Within r2SCAN+U+rVV10, Cl5 Rb2 S1 W1 (space group I4mm) is found to have a magnetic moment per atom of 0.0 μB/atom.